Computed values

Sr3CaB8O16 (P-1)
functional: r2SCAN
net moment per formula unit: 0.00 μB

La2ZnRhSe6 (P2_1/c)
functional: r²SCAN+rVV10
net magnetic moment: 0.00 μB per formula unit

NaMn(SO4)F (C2/c)
functional: r2SCAN
net moment m per formula unit: 0.00 μ_B

Fe6In2N (P4/mmm)
functional: r2SCAN
remark: another spin order may be lower
total spin moment per formula unit: 15.07 μB

Li2AlCrO4 (C2/m)
functional: r²SCAN+U
magnetic moment per formula unit: 0.00 μB

Na2Li6CrO6 (P6_3cm)
functional: PBE+U
remark: another spin order may be lower
total spin moment: 2.00 μB/formula unit

vanadium(IV) oxyfluoride (C2/c)
functional: r2SCAN
remark: another spin order may be lower
total magnetic moment per formula unit: 1.0 μB

CuNi2O4 (Fd-3m)
functional: r2SCAN
magnetic moment: 1.00 μB/formula unit

Zr7Sn (P4/mmm)
functional: r2SCAN
total magnetic moment: 0.00 μB/formula unit

copper palladium nitride (Pm-3m)
functional: r2SCAN
total spin moment: 0.00 μB per formula unit

Cs5SnP3 (P21/c)
functional: r2SCAN
net moment: 0.00 μB/formula unit

Ba6PtRu2O12Cl2 (P-3m1)
functional: r2SCAN
net moment per formula unit: 0.00 μB

TbZnAsO (P4/nmm)
functional: r2SCAN
remark: 4f moments left out
net magnetic moment: 0.00 μB/formula unit

ferroelectric lithium metaniobate
functional: HSE06
net moment per formula unit: 0.00 μB

Sr2VIrO6 (C2/m)
functional: PBE+U
magnetic moment per formula unit: 0.00 μB

BaCa(O2)2 (P-1)
functional: r2SCAN
net magnetic moment: 0.00 μB per formula unit